First-principles data

- tetragonal CuO6PtTa in #102: r2SCAN+U energy above hull 81 meV/atom, states at Fermi level 0.27 per eV per atom, unenhanced Sommerfeld coefficient 5.67 mJ/(mol K²), density 9.05 g/cm³, formation energy with spin-orbit coupling -1.600 eV/atom
- Cu3Se8 in R-3: r²SCAN energy above hull 76 meV/atom, cohesive energy 2.94 eV/atom, states at Fermi level 0.77 per eV per atom, unenhanced Sommerfeld coefficient 20.0 mJ/(mol K²), density 6.02 g/cm³
- Pd5Au4Al4 in I4/m: r²SCAN energy above hull 48 meV/atom, cohesive energy 4.32 eV/atom, states at Fermi level 0.27 per eV per atom, unenhanced Sommerfeld coefficient 8.3 mJ/(mol K²), density 11.94 g/cm³, formation energy with spin-orbit coupling -0.588 eV/atom
- trigonal ordered Ba0.5Ca0.5AgAs in #164: r2SCAN+rVV10 vibrational entropy (50 K) 20.7 J/(mol K), vibrational entropy (100 K) 53.4 J/(mol K), vibrational entropy (200 K) 98.7 J/(mol K), vibrational entropy (298 K) 126.9 J/(mol K), vibrational entropy (600 K) 178.5 J/(mol K), vibrational entropy (1000 K) 216.6 J/(mol K)
- tetragonal NOTi2 in #123: PBEsol+DMFT electronic heat capacity coefficient γ 6.936 mJ/(mol K²)
- trigonal As3Ca9N2 in #164: r²SCAN energy above hull 105 meV/atom, cohesive energy 3.71 eV/atom, states at Fermi level 0.22 per eV per atom, unenhanced Sommerfeld coefficient 7.3 mJ/(mol K²), density 3.14 g/cm³
- orthorhombic CuHgO4Pb in #74: r2SCAN+U energy above hull 34 meV/atom, states at Fermi level 0.013 per eV per atom, unenhanced Sommerfeld coefficient 0.21 mJ/(mol K²), density 9.22 g/cm³, formation energy with spin-orbit coupling -0.754 eV/atom
- hexagonal Co5NiRh4 in #187, +1% strain applied along the [11-20] axis: PBEsol+DMFT electronic heat capacity coefficient γ 141.0 mJ/(mol K²)
- rhombohedral AlO3Ru in #148: PBEsol+DMFT electronic heat capacity coefficient γ 20.140 mJ/(mol K²)
- cubic O4PbTl2 in #227, temperature: 300: self-consistent phonons (a learned potential corrected by r2SCAN, on DFT's structure as the potential relaxed it when warm) vibrational entropy at 300 K by SCPH in a potential corrected to r2SCAN 213.5 J/(mol K), temperature from which it is stable by SCPH in a potential corrected to r2SCAN 0.0 K, anharmonicity σ, without zero-point motion, at 300 K by SCPH in a potential corrected to r2SCAN 0.33
- MnGeS3 in C2221: PET-OMat, harmonic, at constant volume, on a structure that the potential relaxed and DFT didn't harmonic heat capacity at 298 K by a learned potential 112.5 J/(mol K)
- orthorhombic NiSi3TiZr in #38: PBEsol+DMFT electronic heat capacity coefficient γ 12.810 mJ/(mol K²)